Simulation summary

With r²SCAN, we obtain for CaBaAs2O7 (P-1) a strongest infrared line wavenumber of 747 1/cm, an integrated molar absorption coefficient of the strongest IR band of 762 km/mol, a total IR intensity of 5662 km/mol and a highest polar LO phonon frequency of 941 1/cm.
Calculations on W7Mo (P4/mmm) with MS-PBEl yield a density of states N(E) averaged over approximately EF ± 0.2 eV of 0.495 states/eV per atom.